Simulation summary

1. bcc Ta: r²SCAN volume of the conventional unit cell (2 atoms) 36.25 Å³
2. CaI<sub>4</sub>V in No. 10: PET-OMat-S+D3(BJ) (machine-learned potential) unit cell volume 207.4 Å³, number of formula units Z 1